Computed values

r²SCAN+rVV10 predicts that Zr2SBr2 (space group R-3m) has a heat of formation of -1.58 eV atom⁻¹.
DFT-PBEsol predicts that Zr$_4$C$_3$N (space group Pm$\bar{3}$m) has a heat of formation of -1.23 eV atom⁻¹.
DFT (r2SCAN) predicts that K$_6$TcAs$_3$O (space group P6$_3$mc) has a heat of formation of -0.69 eV atom⁻¹.
HSE06+D3 predicts that AgHgNO3 (space group P-6m2) has a heat of formation of -0.13 eV atom⁻¹.